{"compound": "C3 Nb1 Si2", "space_group": "P3m1, trigonal", "method": "PET-OMat-S (machine-learned potential)", "unit cell volume [Å³]": 70.74, "number of formula units Z": 1}
{"compound": "Ga3 Pt1 Sr2", "space_group": "P6̄m2, hexagonal", "method": "r²SCAN", "unit cell volume [Å³]": 150.4, "number of formula units Z": 1}
{"compound": "Cd3 Hg1 S4", "space_group": "P4̄m2, tetragonal", "method": "DFT-LDA", "unit cell volume [Å³]": 195.9, "number of formula units Z": 1, "volume per atom [Å³]": 24.49}
{"compound": "Ca2 Mg1 Zn3", "space_group": "R3̄m, rhombohedral", "method": "vdW-DF3-opt1", "unit cell volume (hexagonal axes) [Å³]": 372.0, "number of formula units Z": 3, "volume per atom [Å³]": 20.67}